Calculated properties

Rb2PdH6 in Fm-3m, +1.6% [110] uniaxial strain, lateral dimensions fixed by HSE06+BSE → energy of the lowest bright exciton 3.830 eV, refractive index at 589 nm with excitons 1.965
SrNiSeO6 in P312, under 6 GPa by HSE06+BSE → energy of the lowest bright exciton 2.309 eV
LiCoC4O4 in P-43m, under 6 GPa by HSE06+BSE → energy of the lowest bright exciton 3.135 eV, refractive index at 589 nm with excitons 1.867
BaNiO3 in P6_3mc, +1% (0001) biaxial strain by HSE06+BSE → energy of the lowest bright exciton 2.740 eV
KSrRhH6 in F-43m by HSE06+BSE → energy of the lowest bright exciton 3.443 eV, refractive index at 589 nm with excitons 2.120
Cs2PdH6 in Fm-3m by HSE06+BSE → energy of the lowest bright exciton 3.634 eV, refractive index at 589 nm with excitons 1.933
KCoO2 in P63/mmc by HSE06+BSE → energy of the lowest bright exciton 3.675 eV